Calculations on NbF<sub>5</sub> (C2/m, No. 12) with r²SCAN+D4 yield a unit cell volume of 665.8 Å³ and a number of atoms in the cell of 48.
With PET-OMAD-S (machine-learned potential), we obtain for Hf<sub>2</sub>N<sub>2</sub>O (Cm, No. 8) a unit cell volume (30 atoms) of 349.7 Å³.
With PET-MAD-S 1.6 (machine-learned potential), we obtain for Ti<sub>2</sub>SnMoS<sub>8</sub> (C2/m, No. 12) a cell volume of 497.8 Å³ and a number of atoms in the cell of 24.
Calculations on AsIn<sub>2</sub>AlO<sub>6</sub> (R3, No. 146) with r2SCAN meta-GGA yield a unit cell volume (hexagonal axes, Z = 3) of 357.7 Å³.
With r2SCAN meta-GGA, we obtain for Ni5B3 (I4/mcm) a cell volume of 269.8 Å³ and a number of atoms in the cell of 32.
With rev-vdW-DF2, we obtain for SrAlSi (P-6m2) a volume of the conventional unit cell (Z = 1) of 73.41 Å³.
With HISS+SOC, we obtain for Ba2HfTiRh2Sb4 (C222) a volume of the unit cell of 527.2 Å³ and a number of atoms in the cell of 20.
Calculations on Mg2Ag7InSb2 (Cmmm) with r2SCAN meta-GGA yield a unit cell volume (24 atoms) of 478.3 Å³ and a volume per atom of 19.93 Å³.
Calculations on V<sub>4</sub>FeIr<sub>5</sub> (P4/mmm, No. 123) with TPSS yield a unit cell volume (Z = 1) of 135.7 Å³.
With HSE06 hybrid DFT, we obtain for Bi<sub>3</sub>Sb<sub>3</sub>Te<sub>8</sub> (C2/m, No. 12) a conventional cell volume (28 atoms) of 960.1 Å³.
Calculations on CsPdO<sub>6</sub>Cl (P312, No. 149) with SevenNet-l3i5 (machine-learned potential) yield a unit cell volume (9 atoms) of 149.6 Å³ and a volume per atom of 16.62 Å³.
With SevenNet-0 (machine-learned potential), we obtain for rutile IrO<sub>2</sub> a volume of the unit cell (Z = 2) of 65.98 Å³ and a volume per atom of 11.00 Å³.